First-principles data

Sc4InC2As in P-6m2
functional: DFT (r2SCAN)
electric field gradient Vzz at In: -32.0 ×10²¹ V/m²
In quadrupolar asymmetry parameter ηQ: 0.00
In quadrupolar coupling magnitude: 598 MHz
highest In NQR frequency: 99.7 MHz
electric field gradient Vzz at C: 0.33 ×10²¹ V/m²
C quadrupolar asymmetry parameter ηQ: 0.00

HfNiZn₂ in F4̄3m
functional: DFT (PBEsol)
elastic constant C44: 71.49 GPa
Voigt-Reuss-Hill Poisson ratio ν_VRH: 0.367
polycrystalline P-wave velocity: 4.323 km/s
S-wave velocity of the polycrystalline material: 1.979 km/s
elastic Debye temperature θD: 274.4 K

Zr4Fe3Ru in P4/mmm
functional: DFT (r2SCAN)
maximum local spin magnetic moment μ_spin within a sphere: 1.52 μB

Pd5Sn in Cmmm
functional: DFT (r2SCAN)
C44: 82.0 GPa
C55: 54.3 GPa
C66: 77.0 GPa

Sc₅Mg₂Ir₂Pd in P4/mbm
functional: DFT (r2SCAN)
formation energy: -0.6 eV/atom

Rh₄Si₃As in Cmc2₁
functional: DFT (r2SCAN)
degree of current spin polarization (negative when minority-spin dominated): 0.00 %
min. plasma freq. over all directions: 1.61 eV
maximum plasma frequency over all directions: 4.90 eV
resistivity–MFP product: 30.2 10⁻¹⁶ Ω m²
(ρλ)_min (best transport axis): 13.6 10⁻¹⁶ Ω m²
ρλ along the worst axis: 84.2 10⁻¹⁶ Ω m²

copper(III) fluoride in Im3̄
functional: DFT (r2SCAN)
density-of-states mass of conduction electrons: 13 m_0
effective DOS Nc (T = 300 K): 1.1e+21 per cm³
energy distance to the next-lowest conduction band with the same spin orientation: 0.00 eV
hole effective mass: 13 m_0
valence band DOS mass: 23 m_0
effective valence band density of states (300 K): 2.7e+21 per cm³

Ba₃(BO₃)P in P6₃/mmc, holes
functional: HSE06+SOC
max. power factor/τ (T = 300 K): 26 ×10¹⁰ W/(m K² s)
max. power factor/τ (T = 600 K): 41 ×10¹⁰ W/(m K² s)
max. power factor/τ (T = 900 K): 46 ×10¹⁰ W/(m K² s)